Simulation summary

When Sn3Bi2Se6 (R-3m) is calculated with r2SCAN+rVV10, the volume of the conventional unit cell (hexagonal axes, 33 atoms) is 919.4 Å³.
We ran GGA-PBEsol on Ti2Se3 (P21/m) and found that its volume of the conventional unit cell is 194.4 Å³ and its number of formula units Z is 2.
When Hg5S2SeTe2 (I4mm) is calculated with GGA-PBE, the volume of the conventional unit cell is 509.0 Å³, the number of atoms in the cell is 20 and the volume per atom is 25.45 Å³.
We ran r2SCAN+D3(BJ)-ATM on Zn3TaVO8 (Cmc21) and found that its volume of the conventional unit cell (Z = 4) is 599.7 Å³.